According to r2SCAN+rVV10 with HSE06 band edges, a BaWO₄(001) (I4₁/a)/CaSnO₃(010) (Pnma) junction has a valence band offset (BaWO₄ relative to CaSnO₃) of -1.13 eV and a conduction band offset (BaWO₄ relative to CaSnO₃) of 0.874 eV.

At the r2SCAN+rVV10 level, Sn₂(BF₄)F₃ in Pnma, orthorhombic shows a zz component of the B electric-field-gradient tensor in its principal axis system of -0.073 ×10²¹ V/m², a (V_xx − V_yy)/V_zz at the B site of 0.38, a B quadrupolar coupling magnitude of 0.071 MHz and a highest pure quadrupole resonance frequency of boron of 0.037 MHz.

At the HSE06 + SOC level, the junction between In₀.₄₃₇₅Al₀.₁₂₅Ga₀.₄₃₇₅P and Ge on a (110) Ge substrate shows a valence band offset (In₀.₄₃₇₅Al₀.₁₂₅Ga₀.₄₃₇₅P relative to Ge) of -1.095 eV, a calculated band gap E_g of In₀.₄₃₇₅Al₀.₁₂₅Ga₀.₄₃₇₅P of 2.121 eV and a calculated band gap E_g of Ge of 0.716 eV.

According to PET-MAD-S 1.6 (machine-learned potential), Cu₃ZnAl₂ in Imma, orthorhombic has a relative total energy (Immm phase taken as zero) of -3.37 meV atom⁻¹.

According to r2SCAN+rVV10 with HSE06 band edges, a Si₂N₂O(010) (Cmc2₁)/SiO₂(101) (P4₁2₁2) junction has a valence band offset (Si₂N₂O relative to SiO₂) of 1.66 eV and a conduction band offset (Si₂N₂O relative to SiO₂) of 0.76 eV.

At the DFT-PBEsol level, MnZn₂InN in P4/mmm, tetragonal (in the unit cell of MnCo₂InN) (remark: doubtful) shows a magnetic moment per atom of 0.44 μ_B/atom.

At the DFT-PBEsol level, Co₂HfSi₂ in I4/mmm, tetragonal (strained +1.2% in shear between [100] and [001]) shows a density of states N(E) averaged over approximately E_F ± 0.2 eV of 0.506 states/eV per atom, an energy difference ΔE with respect to the unstrained lattice of 0.705 meV atom⁻¹ and a τ of 1.452 GPa.

According to DFT (r2SCAN), La2CuGa in P4/mmm has an imaginary part of the interband dielectric function at 0.5 eV of 43, an imaginary part of the interband dielectric function at 0.75 eV of 29, an imaginary part of the interband dielectric function at 1 eV of 41, an imaginary part of the interband dielectric function at 1.25 eV of 40, an imaginary part of the interband dielectric function at 1.5 eV of 29 and an imaginary part of the interband dielectric function at 2 eV of 22.

At the hybrid DFT (HSE06) level, Ca₂YWO₆ in C2/m, monoclinic shows a largest absolute integrated magnetization in any W atomic sphere of 0.42 Bohr magnetons.

According to r2SCAN+U, RbBe₂UCl₈ in R3̄, rhombohedral has a ⟨V_Bader⟩(Rb) of 29.9 Å3, a ⟨V_Bader⟩(Be) of 1.8 Å3, a ⟨V_Bader⟩(U) of 22.1 Å3 and a ⟨V_Bader⟩(Cl) of 32.5 Å3.

According to r2SCAN+rVV10 shifted to the HSE06 gap, C6H8AgBrN2 in P21/c has a photon energy at which the direct absorption coefficient reaches 1 μm⁻¹ of 3.85 eV, a calculated energy difference ΔE (absorption onset minus band gap) of 0.11 eV, a photon energy at which the direct absorption coefficient reaches 10 μm⁻¹ of 4.46 eV, an absorption coefficient at 589 nm from direct transitions of 0.00 per μm and an ideal solar conversion efficiency of a 0.5 micron thick PV cell without phonon-assisted absorption of 0.2 %.

According to vdW-DF2, Fe₂AlGe in I4/mmm, tetragonal (remark: doubtful: it includes the strain energy of another functional's geometry) has a formation energy from the elements of -0.01 eV per atom.